TlDyTe2 [R-3m]; r2SCAN+rVV10; vibrational entropy (50 K) 46.8 J/(mol K); vibrational entropy (100 K) 100.4 J/(mol K); vibrational entropy (200 K) 164.8 J/(mol K); vibrational entropy (298 K) 204.0 J/(mol K); vibrational entropy (600 K) 273.2 J/(mol K); vibrational entropy (1000 K) 324.0 J/(mol K)
Y8P3NS4 [R-3m]; r²SCAN; energy above hull 54 meV/atom; cohesive energy 5.82 eV/atom; states at Fermi level 0.27 per eV per atom; unenhanced Sommerfeld coefficient 10.2 mJ/(mol K²); density 4.67 g/cm³
amorphous SiOxNy (N/(N+O) = 0.29); r2SCAN+rVV10 (remark: a learned potential made the glass; the cells have voids); vibrational entropy at 300 K 1.52 k_B per atom; zero-point energy 107 meV/atom
CuGa3 [P4/mmm]; r²SCAN; energy above hull 140 meV/atom; cohesive energy 3.04 eV/atom; states at Fermi level 0.29 per eV per atom; unenhanced Sommerfeld coefficient 2.76 mJ/(mol K²); density 7.32 g/cm³
BaSiAs₂ [I4̄2d, tetragonal]; r2SCAN+rVV10; vibrational entropy (50 K) 21.6 J/(mol K); vibrational entropy (100 K) 56.4 J/(mol K); vibrational entropy (200 K) 108.4 J/(mol K); vibrational entropy (298 K) 144.0 J/(mol K); vibrational entropy (600 K) 210.4 J/(mol K); vibrational entropy (1000 K) 260.8 J/(mol K)
Ni3Sb2 [Ibam], +1% biaxial strain in the (001) plane; PBEsol+DMFT; electronic heat capacity coefficient γ 6.690 mJ/(mol K²)
Sc₂HfNiCu₂Al₃ [Amm2, orthorhombic], +1.2% (001) biaxial strain; PBEsol+DMFT; electronic heat capacity coefficient γ 13.671 mJ/(mol K²)
HfFe2B2 [I4/mmm], -0.75% biaxial strain in the (001) plane; PBEsol+DMFT; electronic heat capacity coefficient γ 29.160 mJ/(mol K²)
V2Co3Ga2 [R-3m]; r²SCAN; energy above hull 128 meV/atom; cohesive energy 4.36 eV/atom; states at Fermi level 0.37 per eV per atom; unenhanced Sommerfeld coefficient 6.09 mJ/(mol K²); density 7.76 g/cm³
SrAl2As2 [R-3m]; r2SCAN+rVV10; vibrational entropy (50 K) 14.0 J/(mol K); vibrational entropy (100 K) 49.5 J/(mol K); vibrational entropy (200 K) 111.0 J/(mol K); vibrational entropy (298 K) 155.0 J/(mol K); vibrational entropy (600 K) 238.0 J/(mol K); vibrational entropy (1000 K) 301.0 J/(mol K)
ScTiGe₄ [Amm2, orthorhombic]; r²SCAN; energy above hull 36 meV/atom; cohesive energy 4.53 eV/atom; states at Fermi level 0.30 per eV per atom; unenhanced Sommerfeld coefficient 4.26 mJ/(mol K²); density 6.17 g/cm³
ordered Ti₀.₅Zr₀.₅B₂ [P6/mmm, hexagonal]; PET-OMAD-S (machine-learned potential); lowest optical phonon at the zone centre (negative if imaginary) 248.1 cm⁻¹; mean linear thermal expansion coefficient at 300 K 5.765 10⁻⁶/K; thermal expansion coefficient across the c axis at 300 K 3.694 10⁻⁶/K; thermal expansion coefficient along the c axis at 300 K 9.906 10⁻⁶/K; mean Grüneisen parameter at 300 K 1.365; heat capacity at constant pressure at 300 K 47.19 J/(mol K)
amorphous Al65Ca19Si16 oxynitride with 38% N; r2SCAN+rVV10 (remark: a learned potential made the glass); vibrational entropy at 300 K 1.67 k_B per atom; zero-point energy 89.8 meV/atom
ordered Hf₀.₇₅Zr₀.₂₅Sb₀.₅P₀.₅ [P3m1, trigonal]; r²SCAN; energy above hull 0.0 meV/atom; cohesive energy 5.73 eV/atom; states at Fermi level 0.22 per eV per atom; unenhanced Sommerfeld coefficient 1.04 mJ/(mol K²); density 9.33 g/cm³; formation energy with spin-orbit coupling -1.152 eV/atom
HfOsCoGa [F-43m]; PBEsol+DMFT; electronic heat capacity coefficient γ 1.952 mJ/(mol K²)
FeSi [Pm-3m], at 9 GPa; PBEsol+DMFT; electronic heat capacity coefficient γ 2.000 mJ/(mol K²); vs measured: FeSi (cubic, P213): Sommerfeld coefficient = 5.1 mJ/(mol K²) (linear term below 0.1 K, from defect-induced carriers)